r2SCAN run on strontium indium nitride (SrIn₂N₂) in R-3m, rhombohedral finished: unit cell volume (hexagonal axes) = 264.1 Å³, number of atoms in the cell = 15, volume per atom = 17.61 Å³
r2SCAN run on strontium lanthanum hydride (SrLaH₆) in R-3m, rhombohedral finished: unit cell volume (hexagonal axes, 24 atoms) = 275.5 Å³, volume per atom = 11.48 Å³
HSE06 run on Cu2Ni2TeO6 in C2/m finished: unit cell volume (22 atoms) = 249.7 Å³
HSE06 run on lithium iodide (LiI) in F-43m, cubic finished: unit cell volume = 1746 Å³, number of atoms in the cell = 40
PET-OMat-S (machine-learned potential) run on intermetallic AlPt in P4/mmm, tetragonal finished: unit cell volume (2 atoms) = 29.52 Å³
r²SCAN+SOC run on francium thallium indium bromide (Fr₂TlInBr₆) in Fm-3m, cubic finished: unit cell volume = 1582 Å³, number of atoms in the cell = 40
PET-OMat-S (machine-learned potential) run on intermetallic Nb₂TaRh in P4/mmm, tetragonal finished: unit cell volume = 69.08 Å³, number of formula units Z = 1
PET-OMAD-S (machine-learned potential) run on yttrium scandium nitride (YScN₂) in P4/mmm, tetragonal finished: unit cell volume (4 atoms) = 51.28 Å³
optB86b-vdW run on C₂CrN₂W₃ in P-6m2, hexagonal finished: unit cell volume = 78.76 Å³, number of atoms in the cell = 8
PBEsol run on Sn2Te5 in C2/m finished: unit cell volume = 463.3 Å³, number of atoms in the cell = 14
PBE+D3(BJ) run on S₂Se₂TiW in P3m1, trigonal finished: unit cell volume (12 atoms) = 228.9 Å³
r2SCAN run on intermetallic CoCuAu₂In₂ in C2/m, monoclinic finished: unit cell volume (Z = 2) = 224.4 Å³
PBEsol run on Br₂CoF₂K₂ in C2/m, monoclinic finished: unit cell volume (Z = 2) = 307.5 Å³, volume per atom = 21.96 Å³
r2SCAN run on LiTiVF6 in C2/c finished: unit cell volume = 403.6 Å³, number of atoms in the cell = 36
LAK run on yttrium lutetium oxide (YLuO₃) in P3m1, trigonal finished: unit cell volume = 67.53 Å³, number of formula units Z = 1
PBE run on HfIn₅MgO₁₂Sc in C2, monoclinic finished: unit cell volume (Z = 2) = 606.1 Å³